DFT results

monoclinic HfZrO4 (10-2)/Al (111) junction
functional: r2SCAN+rVV10
remark: an idealized interface; this method failed its lab check
inverse interface capacitance with frozen ions: 0.7 m²/F
added equivalent oxide thickness with frozen ions: 0.2 Å

Si2CN4 (100)/Pt (111) junction
functional: r2SCAN+rVV10
remark: an idealized interface; this method failed its lab check
inverse interface capacitance with frozen ions: -3.8 m²/F
added equivalent oxide thickness with frozen ions: -1.3 Å

Ge3N4/Ge (001) junction, slab 1 of 3
functional: r2SCAN+rVV10
remark: an idealized interface; not checked against measurements
inverse interface capacitance with frozen ions: 1.1 m²/F
added equivalent oxide thickness with frozen ions: 0.4 Å